DFT results

| crystal | symmetry | system | theory | remark | result |
|---|---|---|---|---|---|
| Cs₂SnAs₂ | Ibam | - | r²SCAN + spin-orbit coupling | The undoped crystal's own electrons and holes change the coefficient by 10 μV/K or more up to 10¹⁸ per cm³ at 900 K, and the second set's often at heavier doping and lower temperature too. Those values hang on the gap, and on giving electrons and holes the same relaxation time. r2SCAN usually makes a gap too narrow. HSE06 gives these bands a gap of 1.68 eV | Seebeck coefficient S of the undoped material at 900 K -279 μV/K |
| Ba₃IrN₃ | P6₃/m | - | r²SCAN | - | crystal density 6.72 g/cm3; ΔE vs. competing phases 52 meV atom⁻¹; cohesive energy E_c 4.56 eV atom⁻¹; DOS at the Fermi level 0.30 per eV per atom |
| GaAl3P4 | P-43m | - | r²SCAN | - | specific heat capacity at 300 K 0.608 J/(g K) |
| Cu₂O | Pn3̄m | magnesium–magnesium defect pair (Mg_Cu–Mg_Cu) | r²SCAN | the host may rearrange around Mg_Cu–Mg_Cu(0) | binding energy E_b ((Mg_Cu-Mg_Cu)⁰ formed from Mg_Cu⁰ + Mg_Cu⁰, > 0 is attractive) 1.57 eV |
| amorphous Ge25Sb14Se55Te6 | - | - | r²SCAN+rVV10 | a learned potential made the glass | constant-volume specific heat (harmonic approximation, 100 K) 0.207 J/(g K); constant-volume specific heat (harmonic approximation, 150 K) 0.244 J/(g K); constant-volume specific heat (harmonic approximation, 200 K) 0.261 J/(g K); constant-volume specific heat (harmonic approximation, 250 K) 0.270 J/(g K); constant-volume specific heat (harmonic approximation, 300 K) 0.276 J/(g K); constant-volume specific heat (harmonic approximation, 400 K) 0.281 J/(g K) |
| ordered In₀.₅Ga₀.₅AlO₃ | C2/c | - | GW (G₀W₀@r²SCAN) | - | calculated band gap E_g 4.54 eV |
| TbTmMgS₄ | Imma | - | r²SCAN | 4f levels left out | calculated band gap E_g 2.26 eV |
| Zn2TeSe | R3m | Al on Zn's site, site 3a at 0 0 0, in the growth that favours it most | r²SCAN+rVV10 with HSE06 band edges | - | defect formation energy of the +1 charge state for E_F at the valence band edge -0.73 eV; defect formation energy of the 0 charge state for E_F at the valence band edge 0.80 eV |
| NH4MnAs3S6 | R3 | - | r²SCAN | - | Bader volume averaged over N sites 16.9 Å^3; Bader volume averaged over H sites 3.2 Å^3; Bader volume averaged over Mn sites 12.0 Å^3; Bader volume averaged over As sites 20.5 Å^3; Bader volume averaged over S sites 28.7 Å^3 |
| CaZrNi₁₀ | Pmmm | - | r²SCAN + spin-orbit coupling | - | total spin magnetisation (μ₀M_spin) 0.28 T |
| Y₂Co₂Cu | Immm | constrained to the Y₂Ir₂Cu lattice | v2-sregTM | - | density of states within about 0.2 eV of the Fermi energy 0.857 states/eV per atom; spin polarisation near the Fermi level -21.54 %; max. atomic spin moment m_s 0.624 μ_B |
| Hf₂ZrSnN | Cmcm | - | r²SCAN | - | stiffness coefficient c44 50.1 GPa; stiffness coefficient c55 102 GPa; stiffness coefficient c66 120 GPa |
| Ag₄HgCl₇ | P1̄ | - | r²SCAN+rVV10 | - | stiffness coefficient c24 -3.3 GPa; stiffness coefficient c25 0.9 GPa; stiffness coefficient c26 1.9 GPa; stiffness coefficient c34 1.3 GPa; stiffness coefficient c35 -1.0 GPa; stiffness coefficient c36 1.0 GPa |
| TaSi | Immm | - | r²SCAN | - | ε_1 at 633 nm 4.9; imaginary permittivity ε″ at 633 nm 22 |
| Sc₆MnIr₅ | Cmmm | - | r²SCAN | - | Mn spin moment magnitude (with SOC) 4.03 μ_B; net μ_spin (SOC) 4.16 μB per formula unit |
| Mg₅ZnSe₃Te₃ | P3m1 | - | HSE06 | - | average volume per atom 29.1 A^3/atom |
| C8H17N3O4 | P21 | - | r²SCAN+rVV10 | - | electron effective mass m* 7.90 m0 |
| Mg₅Au₂Ge | Pbam | - | r²SCAN | - | shortest Mg–Ge distance 2.67 Å; shortest Mg–Au distance 2.69 Å |
| RbCuCl₃ | Pbcn | - | r²SCAN+rVV10 shifted to the HSE06 gap | - | long-wavelength refractive index 1.83; ε_∞ 3.34; real part of the complex refractive index at 589 nm 1.92; Δn (long-wavelength limit) 0.004; Δn at 589 nm 0.005; Abbe number (ν_d) 7.3 |
| BeWN₂ | R3m | - | r²SCAN | - | incompressibility 307 GPa |
| CaCoN | P4₂/mmc | - | r²SCAN + spin-orbit coupling | - | anisotropy constant K 0.87 MJ/m³; magnetocrystalline anisotropy (MCA) 0.24 meV per magnetic atom |
| LiPuIr | P4/nmm | - | r²SCAN | - | worst-axis resistivity scaling figure of merit ρ_0 × λ 30.0 ×10⁻¹⁶ Ω m² |
| Ba₄Ru₃O₁₀ | Cmce | - | r²SCAN | - | ⟨q_Bader⟩(Ba) 1.60 e; ⟨q_Bader⟩(Ru) 1.72 e; ⟨q_Bader⟩(O) -1.16 e |
| Ca₅Al₂P₆ | Pbam | absolute temperature 600 K | r²SCAN | - | lattice thermal conductivity κ_L in the a direction 2.1 W m-1 K-1; lattice thermal conductivity along the b axis 1.8 W m-1 K-1; lattice thermal conductivity κ_l in the c direction 3.0 W m-1 K-1 |
| CuCd₂GaSe₄ | I4̄2m | - | r²SCAN+rVV10 | - | ΔH_f -0.62 eV atom⁻¹ |
| MgMn₅S₈ | I4̄m2 | - | r²SCAN + spin-orbit coupling | - | anisotropy constant K -0.73 MJ/m³; magnetocrystalline anisotropy (MCA) -0.24 meV per magnetic atom; total spin magnetisation (μ₀M_spin) 0.21 T |
| amorphous Hf60Sc30Al10 oxynitride with 31% N | - | - | r²SCAN with HSE06's shift | a learned potential made the glass | calculated optical band gap (Tauc) 3.802 eV; RI at 633 nm 2.277 |
| Ba₂UMnS₆ | Fm3̄m | uniaxially strained by +1.5% along [110] | PBEsol+U | - | max. atomic spin moment m_s 4.209 μ_B |
| ordered Al₀.₅In₀.₂₅Ga₀.₂₅N | Cm | - | PBEsol | doubtful: it relaxed to a cell whose proportions differ from the given one's by over 8% | average volume per atom 11.9 A^3/atom |
| Cs2InF6 | P63mc | - | r²SCAN | - | magnetization M 0.11 μ_B/atom |
| Nb₂VSe₈S | P2₁/m | double counting: fixed, bands: pbesol, kelvin: 600 | PBEsol+DMFT at 600 K with a fixed double counting | - | magnetic-ion contribution to the states at the poorer edge of the DMFT gap (0 if there is no gap or a wide band sets it) 0.00 % |
| LuYGaSbO7 | Imma | wavelength: 248, thickness: 2000, diameter: 50, bias: 3, gap: HSE06, bands: semilocal | HSE06, with r²SCAN's spin-orbit correction | - | calculated energy gap of the photodiode's absorbing layer 4.37 eV |